Calculated properties

1. L12 Fe3Pt [Pm-3m], Zn substituting for Pt, 11.1% Zn: LDA density of states within about 0.4 eV of the Fermi level 1.526 states/eV per atom, spin polarisation near the Fermi level -0.24 %, net spin moment of the cell 64.44 μB, largest spin moment on one atom 2.319 μB
2. Fr$_2$CrSe$_2$ [Ibam], Li on the Cr site, substitution level 1/6: mBEEF density of states within about 0.4 eV of the Fermi level 0.296 states/eV per atom, spin polarisation near the Fermi level 100 %, net spin moment of the cell 19 μB, largest spin moment on one atom 3.734 μB
3. PtNi$_3$Al$_4$ [I4/mmm]: PBEsol density of states within about 0.4 eV of the Fermi level 0.425 states/eV per atom
4. Hf4Zr3C2N5 [I4mm], P substituting for N (site 5 of 5), 20% P: r²SCAN+SOC density of states within about 0.4 eV of the Fermi level 0.277 states/eV per atom
5. SrAu$_{10}$Zn$_2$ [P-1], neutral Au vacancy defect (site 3 of 6), 26 atoms per supercell: LDA density of states within about 0.4 eV of the Fermi level 0.294 states/eV per atom
6. Ca$_2$PdZn$_4$Si$_3$ [P-4m2], Al on the Zn site (site 1 of 3), substitution level 1/12: HSE06 density of states within about 0.4 eV of the Fermi level 0.244 states/eV per atom
7. W$_2$Ta$_5$Mo [P4/mmm]: PBEsol density of states within about 0.4 eV of the Fermi level 0.902 states/eV per atom, energy of mixing from WMo3 and WTa3 in the Fm-3m structure -60.96 meV/atom
8. Zr$_4$NiPt$_3$Ge$_4$ [Pm], under uniaxial strain of +3% in the [010] direction: r2SCAN density of states within about 0.4 eV of the Fermi level 0.326 states/eV per atom, energy relative to the unstrained cell 8.636 meV/atom, uniaxial stress, positive in tension 5.567 GPa
9. scandium monogermanide [C2/c], Sn on the Ge site, substitution level 1/14: WC density of states within about 0.4 eV of the Fermi level 0.527 states/eV per atom
10. LaYAl$_2$ [Fm-3m], Pb on the Al site, substitution level 1/16: BEEF-vdW density of states within about 0.4 eV of the Fermi level 0.513 states/eV per atom
11. Mg$_4$RhAu$_2$Ag [R-3m]: PBEsol density of states within about 0.4 eV of the Fermi level 0.338 states/eV per atom
12. Ag2Cu4Al [R3m], Ni substituting for Cu (site 3 of 4), 6.25% Ni: BLYP density of states within about 0.4 eV of the Fermi level 0.298 states/eV per atom
13. BaIr$_2$In$_9$ [P6/mmm], Sn on the In site (10-fold site), substitution level 1/18: HSE06 density of states within about 0.4 eV of the Fermi level 0.207 states/eV per atom
14. ordered Hf$_{0.5}$Zr$_{1.5}$V$_2$C$_3$N [Pm]: HISS+SOC (remark: doubtful: the cells may differ in a second way, such as a distortion that only some of them made, so their differences needn't come from the stated change) density of states within about 0.4 eV of the Fermi level 0.288 states/eV per atom
15. Ba$_2$SnSb$_2$ [C2/m]: v2-sregTM density of states within about 0.4 eV of the Fermi level 0.409 states/eV per atom
16. Ti$_2$CSb [R-3m]: LDA+SOC density of states within about 0.4 eV of the Fermi level 0.825 states/eV per atom